Calculated properties

Formula, Space group, Theory, E_f [eV per atom]
Ni2Pd8Al, C2/m, r2SCAN meta-GGA, -0.22
Ra5SnI5, C2/m, r2SCAN+rVV10, -1.53